{"formula": "Co2NiSi3P6", "sg": "C2", "xc": "DFT-HSE06", "cell volume (24 atoms) [Å³]": 390.0}
{"formula": "hcp Tc", "sg": "P63/mmc", "xc": "PBEsol, at 300 K with vibrations, on the crystal relaxed again in that", "cell volume (2 atoms) [Å³]": 28.22}
{"formula": "Ta2C", "sg": "Pnnm", "xc": "DFT-r2SCAN", "cell volume (6 atoms) [Å³]": 82.68, "volume per atom [Å³]": 13.78}
{"formula": "RhCdAuZn3", "sg": "I4/mmm", "xc": "HISS", "cell volume (24 atoms) [Å³]": 371.6}
{"formula": "Mg2TeS", "sg": "Cm", "xc": "DFT-r2SCAN", "cell volume [Å³]": 443.7, "number of formula units Z": 4}
{"formula": "PdAg", "sg": "P21/m", "xc": "EAM (force field)", "cell volume (Z = 2) [Å³]": 63.18}
{"formula": "ScYAl2O6", "sg": "P-3m1", "xc": "MACE-MPA-0 (machine-learned potential)", "cell volume [Å³]": 113.1, "number of formula units Z": 1, "volume per atom [Å³]": 11.31}
{"formula": "HfZr2TiS8", "sg": "C222", "xc": "rMS-RPBEl", "cell volume (24 atoms) [Å³]": 572.9}